Calculated properties

| formula | symmetry | case | method | result |
|---|---|---|---|---|
| Cs4MnAs2S8 | P-1 | (010) surface, ending in Cs over 2 S | r²SCAN+rVV10 | tensile surface stress averaged over directions 0.1 N/m |
| Ca3S2Se | Immm | - | PBEsol | bulk modulus 58 GPa |